At the PET-OMATPES (a learned potential that was trained on r²SCAN), at its own relaxed structure and not DFT's level, full-Heusler Ru2TiGe shows a cell volume V (16 atoms) of 221.0 Å³ and a volume per atom of 13.81 Å³.
According to PBEsol, galena (PbS) in Fm-3m has a cell volume V (8 atoms) of 204.9 Å³.
At the r2SCAN level, Hf2TiSi2 in C2/m shows a cell volume V of 347.2 Å³ and a number of formula units Z of 4.
At the PET-OMat-S (machine-learned potential) level, Cr4MnVO8 (chromium manganese vanadium oxide) in F-43m (remark: not the ground state) shows a cell volume V of 634.3 Å³, a number of formula units Z of 4 and a volume per atom of 11.33 Å³.